According to r2SCAN meta-GGA, the (001) surface of Ga2VO4 (space group Imma) (ending in Ga over Ga2O4) has a workfunction of 3.59 eV. According to r2SCAN meta-GGA, Ba2MgPt3Sn4 (space group No. 115) has a DOS(EF) (with SOC) of 0.45 per eV per atom. According to HSE06 hybrid DFT, YCu7O12 (space group Im-3) (remark: doubtful: it includes the strain energy of another functional's geometry) has a formation energy per atom of -0.64 eV per atom. At the r2SCAN meta-GGA level, Sr2MgPd2Al (space group Ibam) shows an abs. cross section per particle volume (small sphere in water, 400–700 nm) of 36 μm²/μm³ and an abs. cross section per particle volume (small sphere in water, 700–1350 nm) of 4.1 μm²/μm³.